| Compound | Method | Remark | Result |
|---|---|---|---|
| a-As0.37Te0.4Se0.23 | r2SCAN+rVV10 | a learned potential made the glass | harmonic heat capacity (100 K) 0.195 J/(g K); harmonic heat capacity (150 K) 0.224 J/(g K); harmonic heat capacity (200 K) 0.237 J/(g K); harmonic heat capacity (250 K) 0.244 J/(g K); harmonic heat capacity (300 K) 0.248 J/(g K); harmonic heat capacity (400 K) 0.252 J/(g K) |
| a-SiO2–Na2O (64.5 mol% SiO2, 35.5 mol% Na2O) | r2SCAN+rVV10 | a learned potential made the glass; the cells have voids | harmonic heat capacity (100 K) 0.380 J/(g K); harmonic heat capacity (150 K) 0.550 J/(g K); harmonic heat capacity (200 K) 0.675 J/(g K); harmonic heat capacity (250 K) 0.773 J/(g K); harmonic heat capacity (300 K) 0.850 J/(g K); harmonic heat capacity (400 K) 0.962 J/(g K) |
| amorphous Fe0.65B0.35 alloy | DFT (r2SCAN) | a learned potential made the glass | harmonic heat capacity (500 K) 0.570 J/(g K); harmonic heat capacity (600 K) 0.584 J/(g K) |
| amorphous Ti0.56Zr0.32Al0.12 alloy | DFT (r2SCAN) | a learned potential made the glass; some cells are partly ordered | harmonic heat capacity (100 K) 0.254 J/(g K); harmonic heat capacity (150 K) 0.327 J/(g K); harmonic heat capacity (200 K) 0.363 J/(g K); harmonic heat capacity (250 K) 0.382 J/(g K); harmonic heat capacity (300 K) 0.393 J/(g K); harmonic heat capacity (400 K) 0.405 J/(g K) |